Li4Y3SbF16 (P-4) by r²SCAN => cell volume (Z = 1) 288.5 Å³
zinc-blende GaAs (F-43m) by GFN1-xTB (tight binding) => cell volume (Z = 4) 192.7 Å³
BeAg2SiS4 (I-4) by r²SCAN => cell volume 305.7 Å³, number of formula units Z 2, volume per atom 19.11 Å³
GaAl4N2As3 (I-4m2) by r²SCAN => cell volume 336.9 Å³, number of formula units Z 2